DFT results

When silver iron vanadium oxide (Ag3FeV2O8) in C2/c is calculated with r2SCAN+U shifted to the HSE06 gap, the direct absorption onset at α = 1 μm⁻¹ is 2.90 eV, the calculated absorption threshold measured from the band-gap energy is 0.08 eV, the direct absorption onset at α = 10 μm⁻¹ is 3.35 eV, the α_direct at λ = 589 nm is 0.00 per μm and the ideal solar conversion efficiency of a 0.5 micron thick PV cell without phonon-assisted absorption is 5.6 %.

When Zn3I2Cl4 in P-4m2 is calculated with r2SCAN+rVV10 shifted to the HSE06 gap, the direct absorption onset at α = 1 μm⁻¹ is 3.79 eV, the calculated absorption threshold measured from the band-gap energy is 1.01 eV, the direct absorption onset at α = 10 μm⁻¹ is 5.09 eV, the α_direct at λ = 589 nm is 0.00 per μm and the ideal solar conversion efficiency of a 0.5 micron thick PV cell without phonon-assisted absorption is 1.7 %.

When C2H3N5O2 in P2_12_12_1 is calculated with r2SCAN+rVV10 shifted to the HSE06 gap, the direct absorption onset at α = 1 μm⁻¹ is 5.11 eV, the calculated absorption threshold measured from the band-gap energy is 0.11 eV, the direct absorption onset at α = 10 μm⁻¹ is 5.15 eV, the α_direct at λ = 589 nm is 0.00 per μm and the ideal solar conversion efficiency of a 0.5 micron thick PV cell without phonon-assisted absorption is 0.0 %.

We ran r2SCAN shifted to the HSE06 gap on NaLa2(CO3)3F in P-6m2 and found that its direct absorption onset at α = 1 μm⁻¹ is 6.40 eV, its calculated absorption threshold measured from the band-gap energy is 0.39 eV, its direct absorption onset at α = 10 μm⁻¹ is 7.73 eV, its α_direct at λ = 589 nm is 0.00 per μm and its ideal solar conversion efficiency of a 0.5 micron thick PV cell without phonon-assisted absorption is 0.0 %.

When RbU2O5F in P4/mmm is calculated with r2SCAN+U shifted to the HSE06 gap, the direct absorption onset at α = 1 μm⁻¹ is 4.85 eV, the calculated absorption threshold measured from the band-gap energy is 1.07 eV, the direct absorption onset at α = 10 μm⁻¹ is 4.98 eV, the α_direct at λ = 589 nm is 0.00 per μm and the ideal solar conversion efficiency of a 0.5 micron thick PV cell without phonon-assisted absorption is 0.0 %.

We ran r2SCAN shifted to the HSE06 gap on NaDyO2 in I41/amd (remark: 4f levels left out) and found that its direct absorption onset at α = 1 μm⁻¹ is 5.76 eV, its calculated absorption threshold measured from the band-gap energy is 0.02 eV, its direct absorption onset at α = 10 μm⁻¹ is 6.33 eV, its α_direct at λ = 589 nm is 0.00 per μm and its ideal solar conversion efficiency of a 0.5 micron thick PV cell without phonon-assisted absorption is 0.0 %.

When C16H20N2O2 in P1 is calculated with r2SCAN+rVV10 shifted to the HSE06 gap, the direct absorption onset at α = 1 μm⁻¹ is 5.48 eV, the calculated absorption threshold measured from the band-gap energy is 0.04 eV, the direct absorption onset at α = 10 μm⁻¹ is 5.59 eV, the α_direct at λ = 589 nm is 0.00 per μm and the ideal solar conversion efficiency of a 0.5 micron thick PV cell without phonon-assisted absorption is 0.0 %.

We ran r2SCAN+U shifted to the HSE06 gap on thallium magnesium nickel fluoride (Tl3MgNi2F9) in P-3m1 and found that its direct absorption onset at α = 1 μm⁻¹ is 4.85 eV, its calculated absorption threshold measured from the band-gap energy is 0.19 eV, its direct absorption onset at α = 10 μm⁻¹ is 4.94 eV, its α_direct at λ = 589 nm is 0.00 per μm and its ideal solar conversion efficiency of a 0.5 micron thick PV cell without phonon-assisted absorption is 0.0 %.